DFT results

anti-CdI2-type Ti$_2$O / PBEsol+DMFT / γ: 2.940 mJ/(mol K²)
BaRu$_4$Ge$_4$ in I4/m, no. 87 / r2SCAN meta-GGA / hull distance: 78 meV per atom / atomisation energy per atom: 5.09 eV atom⁻¹ / total density of states (TDOS) at E$_F$: 0.31 per eV per atom / bare linear specific-heat coefficient γ$_b$: 6.57 mJ/(mol K²) / ρ: 8.35 g cm⁻³